First-principles data

Formula, Space group, Theory, Result
Ir2Ni, P-3m1, r2SCAN, asymmetry parameter of the electric field gradient at Ni 0.00
cadmoindite (cadmium thioindate), -, r2SCAN, asymmetry parameter of the electric field gradient at S 0.00; magnitude of C_Q(S) 3.67 MHz; highest pure quadrupole resonance frequency of sulfur 1.84 MHz
PtRhNiMo, I-4m2, r2SCAN, asymmetry parameter of the electric field gradient at Mo 0.00; EFG V_zz (Ni) -3.17 ×10²¹ V/m²; asymmetry parameter of the electric field gradient at Ni 0.00
Sn3In3Mg, R-3, r2SCAN, asymmetry parameter of the electric field gradient at Sn 0.71
magnesium thioindate, Fd-3m, r2SCAN, asymmetry parameter of the electric field gradient at S 0.00; magnitude of C_Q(S) 0.377 MHz; highest pure quadrupole resonance frequency of sulfur 0.188 MHz
SnBeAg2Se4, I-42m, r2SCAN+rVV10, asymmetry parameter of the electric field gradient at Se 0.61
PtTi6Te2, P-62m, r2SCAN, asymmetry parameter of the electric field gradient at Te 0.00
OsCeSi, P4/nmm, r2SCAN, asymmetry parameter of the electric field gradient at Si 0.00
Bi2MnS4, Fd-3m, r2SCAN+rVV10, asymmetry parameter of the electric field gradient at S 0.00; magnitude of C_Q(S) 4.91 MHz; highest pure quadrupole resonance frequency of sulfur 2.46 MHz
ZnIrNiTa, I-4m2, r2SCAN, asymmetry parameter of the electric field gradient at Ta 0.00; EFG V_zz (Ni) -5.04 ×10²¹ V/m²; asymmetry parameter of the electric field gradient at Ni 0.00
RuCaAsF, P4/nmm, r2SCAN, asymmetry parameter of the electric field gradient at As 0.00; magnitude of C_Q(As) 49.7 MHz; highest pure quadrupole resonance frequency of arsenic 24.9 MHz; EFG V_zz (F) -0.34 ×10²¹ V/m²; asymmetry parameter of the electric field gradient at F 0.00
CuCo2S4, Fd-3m, r2SCAN, asymmetry parameter of the electric field gradient at S 0.00; magnitude of C_Q(S) 0.715 MHz; highest pure quadrupole resonance frequency of sulfur 0.358 MHz